BiPb2O2 (P21/m) | rev-vdW-DF2 | unit cell volume 503.0 Å³ | number of atoms in the cell 20
Cd3LaZr2 (P4/mmm) | rVV10 | cell volume V (6 atoms) 145.4 Å³
Ta2AgLiS6 (R3) | PBEsol | unit cell volume (hexagonal axes) 569.0 Å³ | number of formula units Z 3 | volume per atom 18.97 Å³
CV2 (P-3m1) | MACE-MPA-0 (machine-learned potential) | unit-cell volume 32.68 Å³ | number of atoms in the cell 3 | volume per atom 10.89 Å³
InAgTe2 (Pmc21) | HSE06 | cell volume 274.7 Å³ | number of formula units Z 2 | volume per atom 34.34 Å³
SnCuO2 (P4mm) | rVV10 | unit cell volume (Z = 1) 64.62 Å³ | volume per atom 16.16 Å³
Hf3SnO8 (Immm) | PBEsol | unit-cell volume 296.0 Å³ | number of formula units Z 2
PtRb2S5 (P21/m) | r2SCAN+rVV10 | unit cell volume 394.9 Å³ | number of atoms in the cell 16 | volume per atom 24.68 Å³
SrCaSc4O8 (Amm2) | SevenNet-l3i5 (machine-learned potential) | cell volume 350.0 Å³ | number of formula units Z 2
Cu2CaSiTe4 (I-42m) | HSE06 | unit-cell volume (Z = 2) 477.5 Å³
RuCo3Si8 (Cmmm) | PBE | unit-cell volume (24 atoms) 325.5 Å³ | volume per atom 13.56 Å³
WMgBa2O6 (I4/mmm) | PET-OMAD-S (machine-learned potential) | volume of the conventional unit cell (Z = 2) 264.2 Å³